{"compound": "PdTe6Cl2", "space_group": "P21/c", "method": "r²SCAN+rVV10", "volume of the unit cell (18 atoms) [Å³]": 583.0}
{"compound": "InBAsSb", "space_group": "Pmm2", "method": "RPBE", "volume of the unit cell (4 atoms) [Å³]": 96.68, "volume per atom [Å³]": 24.17}
{"compound": "CoNiAs2", "space_group": "Pnnm", "method": "DFT-PBEsol", "volume of the unit cell [Å³]": 109.9, "number of atoms in the cell": 8}
{"compound": "HfPt2SSe5", "space_group": "P3m1", "method": "rVV10", "volume of the unit cell [Å³]": 205.6, "number of formula units Z": 1}
{"compound": "InGa2P2As", "space_group": "P3m1", "method": "MACE-MPA-0 (machine-learned potential)", "volume of the unit cell [Å³]": 142.6, "number of atoms in the cell": 6, "volume per atom [Å³]": 23.77}
{"compound": "CdHg5S2Se4", "space_group": "P1", "method": "DFT-r2SCAN", "volume of the unit cell [Å³]": 340.0, "number of formula units Z": 1, "volume per atom [Å³]": 28.34}
{"compound": "LaTlSeTe", "space_group": "P-6m2", "method": "DFT-PBEsol", "volume of the unit cell [Å³]": 267.0, "number of atoms in the cell": 8}
{"compound": "Pt2CuAl", "space_group": "P4/mmm", "method": "DFT (LDA)", "volume of the unit cell (Z = 1) [Å³]": 53.04}
{"compound": "Zr5Pb", "space_group": "P-62m", "method": "DFT-r2SCAN", "volume of the unit cell (6 atoms) [Å³]": 139.9}
{"compound": "ZrAu2Al", "space_group": "Fm-3m", "method": "DFT-r2SCAN", "volume of the unit cell (16 atoms) [Å³]": 288.7}
{"compound": "Hf4RhCu", "space_group": "P4/mmm", "method": "DFT (LDA)", "volume of the unit cell [Å³]": 105.8, "number of formula units Z": 1}
{"compound": "ordered Mg0.5Zn0.5S", "space_group": "P-4m2", "method": "DFT-PBEsol", "volume of the unit cell (4 atoms) [Å³]": 83.37}